Calculations on La₂CoGa₈ (P4/mmm, no. 123) (ε_[100] = +2%, uniaxial) with DFT (r2SCAN) yield a lattice constant c of 11.44 Å, a density of 6.777 g/cm³, a mean distance to the nearest neighbour of 2.814 Å, a shortest distance from La to its first shell of neighbours of 3.082 Å, a longest distance from La to its first shell of neighbours of 3.448 Å and a mean transverse strain of -0.375 %.